First-principles data

Q: What does r²SCAN+rVV10 give for a film of tetragonal Ti5Si4 (001) on SiO2 (001) (I-42d)?
A: The d_min (film–substrate) is 2.02 Å and the potential step due to the interface dipole is -2.18 eV.